Simulation summary

CaB2F8 (space group P-3m1) / DFT-LDA / unit-cell volume (11 atoms) 115.9 Å³
NdCu9Sn4 (space group I4/mcm) / r2SCAN meta-GGA / unit-cell volume (56 atoms) 903.3 Å³
CaGaN (space group P4/nmm) / r2SCAN meta-GGA / unit-cell volume 95.10 Å³ / number of formula units Z 2
Hf4MoSi3 (space group I4/mcm) / DFT (PBEsol) / unit-cell volume 542.1 Å³ / number of formula units Z 4
InGa7Se5S3 (space group P3m1) / HSE06+D3 / unit-cell volume 392.5 Å³ / number of formula units Z 1
PdCu2Sn (space group P-6m2) / r2SCAN meta-GGA / unit-cell volume 67.16 Å³ / number of atoms in the cell 4
BaCa3S4 (space group Pm-3m) / PET-OMAD-S (machine-learned potential) / unit-cell volume 202.5 Å³ / number of formula units Z 1
MgSn2S3 (space group I4/mmm) / DFT-LDA / unit-cell volume 258.7 Å³ / number of atoms in the cell 12
BaHfAu2Ga2 (space group P-6m2) / r2SCAN meta-GGA / unit-cell volume 136.9 Å³ / number of formula units Z 1
BaMgHg2Al2 (space group P-3m1) / HSE06 hybrid DFT / unit-cell volume 150.7 Å³ / number of atoms in the cell 6
BaMn3O4 (space group Cmmm) / DFT (PBEsol) / unit-cell volume (16 atoms) 232.8 Å³ / volume per atom 14.55 Å³
Pb2SO4F2 (space group C2/c) / HSE06 hybrid DFT / unit-cell volume (36 atoms) 532.7 Å³
HfTi3RhIr3GeSb3 (space group R3m) / r2SCAN meta-GGA / unit-cell volume (hexagonal axes) 689.8 Å³ / number of formula units Z 3 / volume per atom 19.16 Å³
ZrTiN (space group Pmn21) / DFT-LDA / unit-cell volume (Z = 2) 81.47 Å³
cubic SrTiO3 (space group Pm-3m) / rigid-ion Morse (force field) / unit-cell volume (5 atoms) 60.35 Å³ / volume per atom 12.07 Å³
Hf2OS (space group P63/mmc) / r2SCAN meta-GGA / unit-cell volume 113.6 Å³ / number of formula units Z 2